formula & space group & method & result \\
\hline
Rh$_{2}$SrLi$_{2}$ & I4/mmm & r2SCAN & density 5.42 g cm⁻³; E$_{coh}$ per atom 3.12 eV/atom; DOS(E$_{F}$) 0.84 per eV per atom \\
Co$_{3}$LiB$_{2}$ & P6/mmm & PBE & density 5.66 g cm⁻³; formation energy with respect to competing phases 86 meV per atom; E$_{coh}$ per atom 5.04 eV/atom; DOS(E$_{F}$) 0.66 per eV per atom \\
AuSbTe & C2/m & r2SCAN & density 9.34 g cm⁻³; formation energy with respect to competing phases 35 meV per atom; E$_{coh}$ per atom 2.85 eV/atom; DOS(E$_{F}$) 0.28 per eV per atom \\
Co$_{4}$RbO$_{8}$ & P$\bar{1}$ & r2SCAN & density 5.12 g cm⁻³; formation energy with respect to competing phases 14 meV per atom; E$_{coh}$ per atom 4.58 eV/atom; DOS(E$_{F}$) 0.09 per eV per atom \\
ZnSr$_{3}$S$_{4}$ & R3m & r2SCAN+rVV10 & density 3.68 g cm⁻³; formation energy with respect to competing phases 135 meV per atom; E$_{coh}$ per atom 4.45 eV/atom \\
Ni$_{2}$SrO$_{5}$ & C2/c & r2SCAN & density 4.94 g cm⁻³; formation energy with respect to competing phases 30 meV per atom; E$_{coh}$ per atom 4.70 eV/atom \\
NbCuBaSe$_{4}$ & I$\bar{4}$ & r2SCAN+rVV10 & density 5.45 g cm⁻³; formation energy with respect to competing phases 14 meV per atom; E$_{coh}$ per atom 4.61 eV/atom \\
LuAuSn & F-43m & r2SCAN & density 11.28 g cm⁻³; formation energy with respect to competing phases -163 meV per atom; E$_{coh}$ per atom 4.52 eV/atom; DOS(E$_{F}$) 0.03 per eV per atom \\